r²SCAN+rVV10 predicts that rock-salt PbSe [Fm-3m] has a unit-cell volume of 230.8 Å³ and a number of formula units Z of 4.
GGA-PBE predicts that the dysprosium nickel boride DyNi₄B₄ [P4₂/n] has a unit-cell volume (Z = 2) of 190.1 Å³.
PET-OMAD-S (machine-learned potential) gives the zirconium tantalum niobium germanide ZrTaNb₂Ge₂ [P4mm] a unit-cell volume (Z = 1) of 104.3 Å³ and a volume per atom of 17.38 Å³.
HSE12s gives Rh2Cd3 [P-3m1] a unit-cell volume of 94.95 Å³ and a number of formula units Z of 1.
r²SCAN+rVV10 predicts that NbAsS₅ [P1] has a unit-cell volume (56 atoms) of 1248 Å³.
Stillinger-Weber (force field) predicts that the cadmium sulfide CdS [P6₃mc] has a unit-cell volume of 198.6 Å³ and a number of atoms in the cell of 8.
PET-MAD-S 1.6 (machine-learned potential) gives HfAgZn [P-6m2] a unit-cell volume of 52.19 Å³ and a number of formula units Z of 1.
GGA-PBEsol gives Rb₂SeCl₃I₃ [R3m] a unit-cell volume (hexagonal axes) of 946.5 Å³ and a number of formula units Z of 3.